- HgSnSe<sub>2</sub> in P6<sub>3</sub>mc, No. 186: rev-vdW-DF2 unit cell volume (8 atoms) 258.7 Å³, volume per atom 32.34 Å³
- W2Ru7Co in P3m1: PET-OMat-S (machine-learned potential) unit cell volume 140.0 Å³, number of formula units Z 1, volume per atom 14.00 Å³
- TiAu2Ag6 in C2/m: DFT-PBEsol unit cell volume 298.4 Å³, number of atoms in the cell 18, volume per atom 16.58 Å³
- In<sub>3</sub>Pt<sub>12</sub>V in P4/mmm, No. 123: DFT (r2SCAN) unit cell volume 252.8 Å³, number of atoms in the cell 16
- In2GaSbN4 in Cm: DFT-PBE unit cell volume (16 atoms) 248.6 Å³, volume per atom 15.54 Å³
- scandium orthotantalate in Cmc2<sub>1</sub>, No. 36: MACE-MPA-0 (machine-learned potential) unit cell volume 312.8 Å³, number of formula units Z 4
- Pa<sub>2</sub>Cs<sub>3</sub>S<sub>7</sub> in Cmmm, No. 65: r²SCAN+rVV10 unit cell volume (24 atoms) 738.7 Å³
- Ti<sub>3</sub>CN<sub>2</sub> in P4/nmm, No. 129: MACE-MPA-0 (machine-learned potential) unit cell volume 117.6 Å³, number of atoms in the cell 12
- Pd<sub>8</sub>TiSb<sub>2</sub> in C2/m, No. 12: DFT (r2SCAN) unit cell volume 358.6 Å³, number of atoms in the cell 22, volume per atom 16.30 Å³
- Cd<sub>2</sub>Zn<sub>2</sub>Ca<sub>4</sub>As<sub>3</sub>P in Pm, No. 6: DFT (r2SCAN) unit cell volume 287.8 Å³, number of formula units Z 1
- AlGaCo<sub>2</sub> in P4/mmm, No. 123: hybrid DFT (HSE06) unit cell volume 45.15 Å³, number of formula units Z 1
- HgLu<sub>2</sub>O<sub>4</sub> in C2/m, No. 12: DFT (r2SCAN) unit cell volume 393.1 Å³, number of formula units Z 4
- SnAl<sub>2</sub>ZnN<sub>4</sub> in I-4, No. 82: DFT (r2SCAN) unit cell volume (16 atoms) 189.0 Å³
- GaZn<sub>2</sub>Rh in P6<sub>3</sub>/mmc, No. 194: hybrid DFT (HSE06) unit cell volume 122.7 Å³, number of formula units Z 2, volume per atom 15.34 Å³
- Rb4AgH5 in R-3m: optB88-vdW unit cell volume (hexagonal axes) 654.0 Å³, number of formula units Z 3, volume per atom 21.80 Å³
- Ga<sub>7</sub>CoSb<sub>8</sub> in F-43m, No. 216: r²SCAN+rVV10 unit cell volume (Z = 4) 1787 Å³